Computed values

r2SCAN and r2SCAN+rVV10 predicts that SrIn2S4 (Cccm) has a static dielectric constant ε<sub>0</sub> of 9.9.
r2SCAN and HSE06 gives Sr3CuPtO6 (C2/c) a static dielectric constant ε<sub>0</sub> of 11.2.
DFT (PBEsol) gives ScIn3Ga2N6 (P3m1) (remark: doubtful) a static dielectric constant ε<sub>0</sub> of 13.0.
r2SCAN meta-GGA predicts that monoclinic TaVO<sub>5</sub> (#14) has a static dielectric constant ε<sub>0</sub> of 31.7.
When Na2W2O7 (Cmce) is measured, the static permittivity is 8.1 (ceramic, microwave frequency). r2SCAN meta-GGA predicts that orthorhombic sodium ditungstate (Na<sub>2</sub>W<sub>2</sub>O<sub>7</sub>) (#36) has a static dielectric constant ε<sub>0</sub> of 95.3.
DFT (PBEsol) gives cubic Cs<sub>2</sub>LiAlCl<sub>6</sub> (#225) (at 1 GPa) a static dielectric constant ε<sub>0</sub> of 11.3.
r2SCAN meta-GGA gives Bi2Ge2O7 (C2/m) (at 12 GPa) a static dielectric constant ε<sub>0</sub> of 21.7.
As measured, MoO3 (Pnma) has a static permittivity of 35 (298 K). HSE06 hybrid DFT predicts that MoO3 (P212121) has a static dielectric constant ε<sub>0</sub> of 20.4.